DFT results

When selenium occupying Ge or Si lattice sites at the interface of Si₀.₅Ge₀.₅ on (001)-oriented silicon (1.69×10¹⁴ per cm²) is calculated with DFT-r2SCAN (remark: the alloy is an ordered stand-in), the energy at the Si site in bulk Si₀.₅Ge₀.₅ relative to the main interface site is 0.14 eV and the energy at the Ge site in bulk Si₀.₅Ge₀.₅ relative to the main interface site is 0.05 eV.